First-principles data

r2SCAN with the coupling to phonons gives BPd₃ (Pnma) a r2SCAN Sommerfeld coefficient of 4.22 mJ/(mol K²).
r2SCAN with the coupling to phonons predicts that N₂Ti₅ (C2/c) has a r2SCAN Sommerfeld coefficient of 11.59 mJ/(mol K²).